First-principles data

Formula, Space group, Case, Functional, Remark, Result
CaMg6Ag4, P-6m2, -, r2SCAN meta-GGA, -, C_abs/V of a small sphere in water (400–700 nm) 21 μm²/μm³; C_abs/V of a small sphere in water (700–1350 nm) 1.6 μm²/μm³
cubic perovskite KMnF3, Pm-3m, -, LAK, -, ΔEf -3.17 eV per atom
BaCoP2O7, P-1, -, r2SCAN+U shifted to the HSE06 gap, -, refractive index at 589 nm in a direction 12° from the b axis 1.69; principal index of refraction at λ = 589 nm with vibration direction 24° from c 1.70; n(589 nm) at 31° from the a axis 1.71
Cu2GaBS4, I-4, S on Ga's site, HSE06 hybrid DFT, -, (+/0) CTL below the CBM 2.83 eV; (0/-) CTL above the VBM 0.86 eV; (0/-) CTL below the CBM 2.22 eV; (-/2-) CTL above the VBM 1.85 eV; (-/2-) CTL below the CBM 1.23 eV
Fr₂Rb₃IO₆, C2/m, -, r2SCAN meta-GGA, -, hole effective mass along [101] 3.8 m_0; hole effective mass along [10−1] 14 m_0; hole effective mass along the b axis 26 m_0
Ag₂Sc₂SnS₆, C2/m, -, r2SCAN meta-GGA, -, ΔEf -1.15 eV per atom
cesium hexabromoselenate(IV), Fm-3m, -, r2SCAN+rVV10 shifted to the HSE06 gap, -, direct absorption coefficient at 589 nm 0.00 per μm; photovoltaic efficiency limit of a 0.5 μm film from direct optical transitions 6.8 %
MoO3-II, P21/m, interstitial O, HSE06 hybrid DFT, -, (+/0) CTL above the VBM 1.83 eV; (+/0) CTL below the CBM 1.71 eV; (0/2-) CTL above the VBM 3.14 eV; (0/2-) CTL below the CBM 0.41 eV
Mn₆Ge₂CN, P-4m2, -, r2SCAN meta-GGA, -, calculated energy band gap 0.00 eV
Sc₃RhCo₂Ge₃(0 1 0) slab, Amm2, film thickness 22.1 Å, HISS, -, electronic density of states near the Fermi level (within about 0.2 eV) 0.269 states/eV per atom
MgAl₂TiO₆, R3, -, r2SCAN meta-GGA, signs depend on the cell's orientation, piezoelectric tensor component e11 -0.55 C/m2; piezoelectric tensor component e14 0.32 C/m2; piezoelectric tensor component e15 -0.24 C/m2; piezoelectric tensor component e22 -0.08 C/m2; piezoelectric tensor component e31 0.09 C/m2; piezoelectric tensor component e33 0.73 C/m2
Nb₂TiAlC₂, P6₃mc, -, r2SCAN meta-GGA, -, electronic density of states near the Fermi level (within about 0.4 eV) 0.308 states/eV per atom
DyNbO4, I41/a, V on Nb's site, HSE06 hybrid DFT, further charges may be stable; 4f levels left out, (2+/0) CTL above the VBM 0.80 eV; (2+/0) CTL below the CBM 4.65 eV; (0/-) CTL above the VBM 3.37 eV; (0/-) CTL below the CBM 2.08 eV; (-/2-) CTL above the VBM 3.77 eV; (-/2-) CTL below the CBM 1.69 eV
Ta₄Ru₅Rh, C2/m, -, r2SCAN meta-GGA, -, absorptive part of the interband relative permittivity at 3 eV 31; absorptive part of the interband relative permittivity at 5 eV 17
1:2 ordered perovskite barium calcium niobate(10-10) slab, -, "outermost layer half a plane of BaCaO, subsurface 2 O", r2SCAN meta-GGA, -, change in distance of the outermost O atoms from the slab midplane on relaxation -0.40 Å; change in distance of the outermost Ba atoms from the slab midplane on relaxation -0.25 Å; change in distance of the outermost Ca atoms from the slab midplane on relaxation -0.16 Å
CaAuAs, P6₃/mmc, -, r2SCAN meta-GGA, -, one-dimensional rms displacement of Ca atoms at 298 K 0.112 Å; one-dimensional rms displacement of Au atoms at 298 K 0.113 Å; one-dimensional rms displacement of As atoms at 298 K 0.109 Å
MnRhCoAl, P-43m, -, DFT-LDA, -, net magnetization 1.00 Bohr magnetons per atom
Mn₂ZrGe₄O₁₂, P4/nbm, -, r2SCAN+U, -, average frequency weighted by the Mn partial VDOS 185 cm^-1; average frequency weighted by the Zr partial VDOS 226 cm^-1; average frequency weighted by the Ge partial VDOS 296 cm^-1; average frequency weighted by the O partial VDOS 477 cm^-1
Sr₃LaV₄O₁₂, I4/m, -, HSE06 hybrid DFT, -, calculated energy band gap 0.30 eV
Zr₄Sn, Imma, -, r2SCAN meta-GGA, -, modulus of rigidity 39.6 GPa; elastic modulus 105 GPa; Poisson ratio 0.33; volumetric mass density 7.20 g/cm^3; bulk modulus under hydrostatic loading 103 GPa; AU 1.1
Sr₂CdCl₆, P2₁/c, -, r2SCAN+rVV10 shifted to the HSE06 gap, -, long-wavelength index of refraction 1.78; ε∞ 3.16; index of refraction at 589 nm 1.80; double refraction at long wavelengths 0.018; birefringence at 589 nm 0.019; constringence 44
BaHo₂S₄, Pnma, -, r2SCAN+rVV10, -, B/G 1.85; speed of longitudinal sound waves 4.57 km/s; S-wave velocity VS 2.56 km/s; Debye velocity 2.85 km/s; θ_Debye 290 K; minimum phonon thermal conductivity 0.63 W/(m K)
PtGeS, Pca2₁, -, r2SCAN meta-GGA, -, linear pressure coefficient of Eg 27.0 meV/GPa; calculated bandgap volume deformation potential αV -3.98 eV; calculated V(∂Eg^dir/∂V) -4.56 eV; bulk modulus under hydrostatic loading 147 GPa
CaBi2RhO6, P21/c, -, r2SCAN meta-GGA, -, rhodium site moment 0.44 μB
KNaSe, Pnma, -, r2SCAN and r2SCAN+rVV10, -, low-frequency dielectric constant 7.5
Sc₅RhAg₄, P4/mmm, -, r2SCAN meta-GGA, -, ΔEf -0.42 eV per atom
ordered BaCuCrTe₀.₅S₂.₅, Pm, -, r2SCAN meta-GGA, -, cell parameter a 8.326 Å; b lattice parameter 3.882 Å; unit-cell parameter c 8.670 Å; volumetric mass density 4.954 g/cm^3; average nearest-neighbour interatomic distance 2.522 Å; lattice angle β of the conventional cell 108.3 degrees
HfZrN, Cmmm, -, PET-OMAD-S (machine-learned potential), without LO-TO splitting, maximum zone-center phonon frequency (no LO-TO splitting) 557 cm^-1
Ca₃BSbO₃, P6₃/mmc, -, TASK, -, calculated lowest direct band-gap energy E_dir 3.653 eV
WSn2S2Se4, P3m1, at 3 GPa, r2SCAN+rVV10, -, reflectance R at λ = 589 nm 25.25 %; index of refraction at 589 nm 2.931; absorption index k at 589 nm 0.481; index of refraction at 193 nm 2.302; absorption index k at 193 nm 2.409
monoclinic ZrO2, P21/c, N on O's site next to N on O's site, r2SCAN meta-GGA, N_O–N_O(+6) may not be converged, association energy for N_O (q = +2) + N_O (q = +4) ⇌ (N_O-N_O) (q = +6) (positive means attraction) 1.66 eV
Zn2LaAuTe4, P2/m, at 3 GPa, vdW-DF2, -, electronic density of states near the Fermi level (within about 0.2 eV) 0.241 states/eV per atom